Within HSE06, PaInSe3 [Cmcm, no. 63] is found to have a computed E_gap of 1.48 eV. Pd3LaSe4 [Pm-3n, no. 223] was studied in r2SCAN, where its computed E_gap equals 0.00 eV.